Simulation summary

monoclinic Sc8Ga2Sn in No. 12; r²SCAN; 5s-projected electron count per Sn site in the occupied bands 1.4; mean energy of the filled tin 5s states measured from the Fermi level -7.86 eV; 5p-projected electron count per Sn site in the occupied bands 3.4; mean energy of the filled tin 5p states measured from the Fermi level -2.59 eV